First-principles data

r2SCAN+rVV10 run on monoclinic Hg2SeIBr (C2/m, no. 12) finished: principal EFG component Vzz at the Br site = 39.6 ×10²¹ V/m², EFG asymmetry parameter η at the Br site = 0.09, Br NQCC (absolute value) = 296 MHz, max. NQR freq. (Br) = 148 MHz
r2SCAN+rVV10 run on monoclinic C6H16Cl2N2Pd (Cc, no. 9) finished: elastic constant C11 = 28.4 GPa, elastic constant C12 = 8.6 GPa, elastic constant C13 = 9.1 GPa, elastic constant C22 = 19.2 GPa, elastic constant C23 = 12.1 GPa, elastic constant C33 = 21.2 GPa
r2SCAN+rVV10 run on Mg2HgSe3 (Cc) finished: calculated density = 4.99 g/cm3, E_hull (compound itself excluded from the hull) = 33 meV per atom, atomisation energy per atom = 3.11 eV atom⁻¹
r2SCAN+rVV10 run on tetragonal BaPdAs (I41md, no. 109) finished: shortest Pd–As distance = 2.53 angstrom, shortest Ba–Pd distance = 3.35 angstrom